Task: estimate the hybrid DFT (HSE06) result for Ag2PF6 (space group #15).
Answer: calculated band-gap energy 0.0 eV

Q: What does hybrid DFT (HSE06) give for SrZnMn(PO4)2 (space group #2)?
A: The calculated band-gap energy is 4.9 eV.

Task: estimate the HSE12 result for Ti3Si5Ge (space group #5).
Answer: calculated band-gap energy 0.0 eV

Q: What does DFT (r2SCAN) give for LaCuAl4 (space group Cmcm)?
A: The calculated band-gap energy is 0.0 eV.

Task: estimate the DFT (LDA) result for CuScTe2 (space group P-4m2).
Answer: calculated band-gap energy 1.2 eV

Q: What does HSE06+D3 give for Ti4SnS10 (space group C2/m) (+3.6% biaxial strain in the (001) plane)?
A: The calculated band-gap energy is 1.0 eV.

Q: What does r2SCAN+rVV10 give for BaLaTe2 (space group R-3m)?
A: The calculated band-gap energy is 0.0 eV.

Task: estimate the hybrid DFT (HSE06) result for the actinium phosphide AcP5 (space group #11).
Answer: calculated band-gap energy 0.5 eV

Q: What does hybrid DFT (HSE06) give for the rubidium titanium fluoride Rb2TiF6 (space group #225)?
A: The calculated band-gap energy is 7.3 eV.

Task: estimate the SCAN+rVV10 result for La4S4TeSe (space group #12).
Answer: calculated band-gap energy 2.4 eV

Q: What does DFT (r2SCAN) give for the ruthenium hafnium germanide Ru2HfGe (space group #225)?
A: The calculated band-gap energy is 0.0 eV.

Task: estimate the hybrid DFT (HSE06) result for the lanthanum gadolinium oxide La3GdO (space group #123).
Answer: calculated band-gap energy 0.0 eV